r2SCAN+rVV10 predicts that Nb2MoTe6 [#12] has a geometric thickness of one layer (without vdW radii) of 3.99 Å, a bulk interlayer spacing of 6.99 Å and a minimum interlayer atom–atom distance of 3.78 Å.

r2SCAN+rVV10 gives CaLaRh [#166] a geometric thickness of one layer (without vdW radii) of 9.10 Å, a single-layer strain on separation from the parent crystal of 0.6 %, a bulk interlayer spacing of 12.73 Å and a minimum interlayer atom–atom distance of 4.15 Å.